| crystal | space group | system | theory | remark | formation energy with Fermi level in mid gap [eV] |
|---|---|---|---|---|---|
| MgHgO2 | R-3m | interstitial H, in equilibrium with the phases into which the crystal would decompose | r2SCAN with HSE06 band edges | further charges may be stable | 0.89 |
| AgCu₂TaSe₄ | P-42m | hydrogen interstitial, in the growth that favours it most | r2SCAN+rVV10 with HSE06 band edges | - | 2.05 |
| AgZn₃GaS₅ | P1 | zinc-on-silver antisite, site 1a at 0 0 0, in the growth that favours it most | r2SCAN with HSE06 band edges | - | 0.20 |
| Cu4Zr7S16 | R3m | interstitial Cu, in the growth that favours it most | r2SCAN with HSE06 band edges | Its formation energy is below zero at every Fermi level, so either the crystal takes up this defect in bulk, or a competing phase that would limit it isn't listed | -0.81 |